First-principles data

Formula	Space group	Method	Remark	Result
Ag₂CdGeSe₄	No. 82	r²SCAN+rVV10	-	conventional cell volume (16 atoms) 417.0 Å³
PdSe (palladium(II) selenide)	No. 194	r²SCAN	-	conventional cell volume 73.67 Å³; number of atoms in the cell 4
TiSi₃NbC₅	No. 156	MACE-MPA-0 (machine-learned potential)	-	conventional cell volume (Z = 1) 117.7 Å³
GeSiB₅	No. 5	r²SCAN	-	conventional cell volume 301.0 Å³; number of atoms in the cell 28
HgCdSe₂	No. 156	Stillinger-Weber (force field)	-	conventional cell volume 111.7 Å³; number of formula units Z 1
wurtzite BeSe	P63mc	GGA-PBEsol	-	conventional cell volume (Z = 2) 67.30 Å³
D019 Fe₃Ge	No. 194	r²SCAN	-	conventional cell volume 98.16 Å³; number of formula units Z 2
LiAs₃O₈	No. 12	GGA-PBEsol	doubtful: two programs disagree under PBEsol	conventional cell volume 292.5 Å³; number of atoms in the cell 24; volume per atom 12.19 Å³
IrCo₂PdSi₄	No. 47	r²SCAN	-	conventional cell volume 96.81 Å³; number of formula units Z 1
H₄B₂O₄ (tetrahydroxydiboron)	No. 14	HSE06+D3	-	conventional cell volume (40 atoms) 362.8 Å³; volume per atom 9.070 Å³
Cs₂RbInCl₄	No. 10	r²SCAN+rVV10	-	conventional cell volume 297.0 Å³; number of atoms in the cell 8
natisite-type Na₂TiGeO₅	-	HSE	-	conventional cell volume 228.2 Å³; number of formula units Z 2; volume per atom 12.68 Å³
Mn3FeS4	P-43m	r²SCAN	-	conventional cell volume (8 atoms) 176.8 Å³; volume per atom 22.10 Å³
TaPt₇	No. 225	GGA-PBEsol	-	conventional cell volume 487.5 Å³; number of atoms in the cell 32; volume per atom 15.23 Å³
TaRh₂Al₅	No. 8	PET-OMAD-S (machine-learned potential)	-	conventional cell volume (Z = 2) 237.3 Å³; volume per atom 14.83 Å³
α-gold monoselenide	-	r²SCAN+rVV10	-	conventional cell volume (16 atoms) 378.4 Å³